[DFT (LDA)] Cs2TiCl6 in P-3m1, trigonal: cell volume = 235.6 Å³, number of formula units Z = 1
[DFT-r2SCAN] Ca2RuN2 in I4/mmm, tetragonal: cell volume = 159.5 Å³, number of formula units Z = 2, volume per atom = 15.95 Å³
[DFT-r2SCAN] Ta4Nb3Fe in P4/mmm, tetragonal: cell volume V = 137.1 Å³, number of formula units Z = 1, volume per atom = 17.14 Å³
[DFT-HSE06] Ta2TiC3 in P4/nmm: volume of the unit cell (12 atoms) = 128.4 Å³
[HSE06+D3] thiourea (CH4N2S) in Pnma: volume of the unit cell = 346.1 Å³, number of formula units Z = 4, volume per atom = 10.81 Å³
[PET-OMat-S (machine-learned potential)] Fe2CoPt in Immm, orthorhombic: conventional cell volume (8 atoms) = 102.0 Å³
[DFT (LDA)] VZn3Cu2 in P4/mmm: cell volume V = 72.93 Å³, number of atoms in the cell = 6, volume per atom = 12.15 Å³
[PET-OMAD-S (machine-learned potential)] Be2CdZnTe4 in I-4, tetragonal: cell volume = 418.3 Å³, number of atoms in the cell = 16
[DFT-PBEsol] ScTaN2O in Ima2, orthorhombic: unit cell volume = 229.9 Å³, number of formula units Z = 4
[DFT-HSE06] Na2AuGaF6 in C2/m: volume of the conventional unit cell = 297.0 Å³, number of formula units Z = 2
[r²SCAN+rVV10] Na3PO2S2 in Fmm2, orthorhombic: unit cell volume (Z = 4) = 566.7 Å³
[DFT-r2SCAN] PtPdNiSi6 in Imm2, orthorhombic: unit cell volume = 270.0 Å³, number of atoms in the cell = 18, volume per atom = 15.00 Å³
[r²SCAN+rVV10] RbAlSe2 in Fddd, orthorhombic: unit-cell volume = 1973 Å³, number of atoms in the cell = 64, volume per atom = 30.83 Å³
[r²SCAN+rVV10] C7H14Br2O3 in Pmn21, orthorhombic: unit cell volume (52 atoms) = 528.8 Å³
[optB88-vdW] OsOI2 in Immm: cell volume V (Z = 2) = 204.8 Å³, volume per atom = 25.61 Å³
[SevenNet-0 (machine-learned potential)] beta-BeO: volume of the conventional unit cell (8 atoms) = 58.10 Å³, volume per atom = 7.263 Å³
[DFT-PBEsol] BaMg2LaCu in P4/mmm, tetragonal: unit-cell volume (5 atoms) = 147.8 Å³, volume per atom = 29.56 Å³
[rVV10] rock salt CdO: unit-cell volume = 109.3 Å³, number of atoms in the cell = 8, volume per atom = 13.66 Å³
[rVV10] Cd3LaZr2 in P4/mmm, tetragonal: unit cell volume (Z = 1) = 145.4 Å³
[DFT-r2SCAN] Ba2YInO5 in Ima2, orthorhombic: unit-cell volume (36 atoms) = 646.2 Å³
[DFT-PBEsol] CaLa2Pd2 in P4/mbm, tetragonal: cell volume V = 258.8 Å³, number of formula units Z = 2
[DFT-r2SCAN] ScW3N6 in P63/mcm: conventional cell volume (Z = 4) = 408.4 Å³, volume per atom = 10.21 Å³
[DFT-r2SCAN] Sr6IrAu3 in P21/c, monoclinic: unit cell volume (Z = 2) = 688.4 Å³, volume per atom = 34.42 Å³
[MACE-MPA-0 (machine-learned potential)] Co5Cu in Pm, monoclinic: cell volume V (Z = 1) = 66.33 Å³